Simulation summary

amorphous Ta2O5-BaO-GeO2-SiO2 (26.2 mol% BaO, 20.7 mol% GeO2 and 15.2 mol% SiO2, balance Ta2O5) | r2SCAN+rVV10 (remark: a learned potential made the glass; this method failed its lab check; its conductivities tend to be low) | Allen–Feldman κ at 100 K: 0.302 W/mK | Allen–Feldman κ at 150 K: 0.388 W/mK | Allen–Feldman κ at 200 K: 0.449 W/mK | Allen–Feldman κ at 250 K: 0.493 W/mK | Allen–Feldman κ at 400 K: 0.572 W/mK | Allen–Feldman κ at 500 K: 0.599 W/mK
amorphous Se60Si19In14As7 | r2SCAN+rVV10 (remark: a learned potential made the glass; this method failed its lab check; its conductivities tend to be low) | Allen–Feldman κ at 100 K: 0.129 W/mK | Allen–Feldman κ at 150 K: 0.139 W/mK | Allen–Feldman κ at 200 K: 0.144 W/mK | Allen–Feldman κ at 250 K: 0.147 W/mK | Allen–Feldman κ at 400 K: 0.151 W/mK | Allen–Feldman κ at 500 K: 0.152 W/mK
amorphous Ga2O3-GeO2 (34.7 mol% GeO2, balance Ga2O3) | r2SCAN+rVV10 (remark: a learned potential made the glass; this method failed its lab check; its conductivities tend to be low) | Allen–Feldman κ at 100 K: 0.460 W/mK | Allen–Feldman κ at 150 K: 0.615 W/mK | Allen–Feldman κ at 200 K: 0.717 W/mK | Allen–Feldman κ at 250 K: 0.788 W/mK | Allen–Feldman κ at 400 K: 0.901 W/mK | Allen–Feldman κ at 500 K: 0.936 W/mK
non-crystalline Si0.93Al0.07OxNy (N/(N+O) = 0.72) | r2SCAN+rVV10 (remark: a learned potential made the glass; this method failed its lab check; its conductivities tend to be low) | Allen–Feldman κ at 100 K: 0.493 W/mK | Allen–Feldman κ at 150 K: 0.798 W/mK | Allen–Feldman κ at 200 K: 1.04 W/mK | Allen–Feldman κ at 250 K: 1.21 W/mK | Allen–Feldman κ at 400 K: 1.53 W/mK | Allen–Feldman κ at 500 K: 1.65 W/mK
amorphous In2O3-GeO2-SnO2-ZnO (28.6 mol% GeO2, 24.7 mol% SnO2 and 16.9 mol% ZnO, balance In2O3) | r2SCAN+rVV10 (remark: a learned potential made the glass; this method failed its lab check; its conductivities tend to be low) | Allen–Feldman κ at 100 K: 0.429 W/mK | Allen–Feldman κ at 150 K: 0.561 W/mK | Allen–Feldman κ at 200 K: 0.651 W/mK | Allen–Feldman κ at 250 K: 0.713 W/mK | Allen–Feldman κ at 400 K: 0.810 W/mK | Allen–Feldman κ at 500 K: 0.839 W/mK
amorphous Al3O3N | r2SCAN+rVV10 (remark: a learned potential made the glass; this method failed its lab check; its conductivities tend to be low) | Allen–Feldman κ at 600 K: 1.95 W/mK
non-crystalline Al0.94Mg0.06OxNy (N/(N+O) = 0.5) | r2SCAN+rVV10 (remark: a learned potential made the glass; this method failed its lab check; its conductivities tend to be low) | Allen–Feldman κ at 600 K: 1.85 W/mK
amorphous Si36H35C29 at 2.078 g/cm³ | r2SCAN+rVV10 (remark: a learned potential made the glass; this method failed its lab check; its conductivities tend to be low) | Allen–Feldman κ at 100 K: 0.316 W/mK | Allen–Feldman κ at 150 K: 0.473 W/mK | Allen–Feldman κ at 200 K: 0.590 W/mK | Allen–Feldman κ at 250 K: 0.679 W/mK | Allen–Feldman κ at 400 K: 0.838 W/mK | Allen–Feldman κ at 500 K: 0.894 W/mK
amorphous SiO2-B2O3-P2O5-Li2O (16 mol% B2O3, 6.4 mol% P2O5 and 5.8 mol% Li2O, balance SiO2) | r2SCAN+rVV10 (remark: a learned potential made the glass; the cells have voids; this method failed its lab check; its conductivities tend to be low) | Allen–Feldman κ at 600 K: 0.986 W/mK
amorphous Zn71Ga15In14 oxide | r2SCAN+rVV10 (remark: a learned potential made the glass; this method failed its lab check; its conductivities tend to be low) | Allen–Feldman κ at 100 K: 0.465 W/mK | Allen–Feldman κ at 150 K: 0.589 W/mK | Allen–Feldman κ at 200 K: 0.669 W/mK | Allen–Feldman κ at 250 K: 0.723 W/mK | Allen–Feldman κ at 400 K: 0.804 W/mK | Allen–Feldman κ at 500 K: 0.827 W/mK
amorphous SiO2-CaO (47 mol% CaO, balance SiO2) | r2SCAN+rVV10 (remark: a learned potential made the glass; this method failed its lab check; its conductivities tend to be low) | Allen–Feldman κ at 600 K: 0.936 W/mK
amorphous C74H26 at 2.630 g/cm³ | r2SCAN+rVV10 (remark: a learned potential made the glass; the glass is under strong stress; this method failed its lab check; its conductivities tend to be low) | Allen–Feldman κ at 100 K: 0.421 W/mK | Allen–Feldman κ at 150 K: 0.784 W/mK | Allen–Feldman κ at 200 K: 1.15 W/mK | Allen–Feldman κ at 250 K: 1.47 W/mK | Allen–Feldman κ at 400 K: 2.19 W/mK | Allen–Feldman κ at 500 K: 2.48 W/mK
amorphous Al2O3/B2O3-doped SiO2 (13.5 mol% Al2O3 and 3.5 mol% B2O3) | r2SCAN+rVV10 (remark: a learned potential made the glass; this method failed its lab check; its conductivities tend to be low) | Allen–Feldman κ at 600 K: 1.10 W/mK
amorphous ZrO2-Sc2O3-Ta2O5-MgO (19.1 mol% Sc2O3, 12.5 mol% Ta2O5 and 9.2 mol% MgO, balance ZrO2) | r2SCAN+rVV10 (remark: a learned potential made the glass; this method failed its lab check; its conductivities tend to be low) | Allen–Feldman κ at 600 K: 1.17 W/mK
amorphous Hf0.52Sr0.39Y0.09O1.41N0.11 | r2SCAN+rVV10 (remark: a learned potential made the glass; this method failed its lab check; its conductivities tend to be low) | Allen–Feldman κ at 600 K: 0.778 W/mK
amorphous Al2O3-ZrO2 (46 mol% Al2O3, balance ZrO2) | r2SCAN+rVV10 (remark: a learned potential made the glass; this method failed its lab check; its conductivities tend to be low) | Allen–Feldman κ at 100 K: 0.478 W/mK | Allen–Feldman κ at 150 K: 0.725 W/mK | Allen–Feldman κ at 200 K: 0.915 W/mK | Allen–Feldman κ at 250 K: 1.06 W/mK | Allen–Feldman κ at 400 K: 1.29 W/mK | Allen–Feldman κ at 500 K: 1.36 W/mK
amorphous Se63Si23Ge14 | r2SCAN+rVV10 (remark: a learned potential made the glass; this method failed its lab check; its conductivities tend to be low) | Allen–Feldman κ at 600 K: 0.161 W/mK
amorphous Si0.16C0.63N0.07H0.14 (2.438 g/cm3) | r2SCAN+rVV10 (remark: a learned potential made the glass; this method failed its lab check; its conductivities tend to be low) | Allen–Feldman κ at 600 K: 1.71 W/mK
amorphous Sn78Ga13Zn9 oxide | r2SCAN+rVV10 (remark: a learned potential made the glass; this method failed its lab check; its conductivities tend to be low) | Allen–Feldman κ at 100 K: 0.440 W/mK | Allen–Feldman κ at 150 K: 0.591 W/mK | Allen–Feldman κ at 200 K: 0.696 W/mK | Allen–Feldman κ at 250 K: 0.771 W/mK | Allen–Feldman κ at 400 K: 0.888 W/mK | Allen–Feldman κ at 500 K: 0.924 W/mK